crystal; space group; system; method; signed HSE06+SOC energy gap of the underlying bands (negative = overlap) [eV]
Tl3AgTe2; P21/c; temperature: 300, bands: hse06, doping: 19; r2SCAN's bands fitted to HSE06's (with spin-orbit coupling); 0.70